Computed values

r2SCAN+rVV10 predicts that the 2D heterostructure MoSSe/WTe2 has an interlayer binding energy of 17.48 meV Å⁻², an interface spacing of 3.738 angstrom and an interface dipole barrier of 0.036 eV.